DFT results

BeGeSb2 (#122) / r2SCAN+rVV10 and r2SCAN / average ion-clamped dielectric constant: 14.20
Ag2Zn2Fe(PO4)3 (C2/c), temperature: 300 / Boltzmann equation in r2SCAN+U (remark: without scattering by spins) / isotropically averaged lattice contribution to the thermal conductivity at 300 K (DFT+U, r2SCAN functional): 1.23 W m-1 K-1 / smallest principal value of the lattice thermal conductivity tensor at 300 K from the Boltzmann transport equation with r²SCAN+U: 0.85 W m-1 K-1 / ratio of maximum to minimum directional lattice thermal conductivity at 300 K from the Boltzmann transport equation with r2SCAN+U: 1.72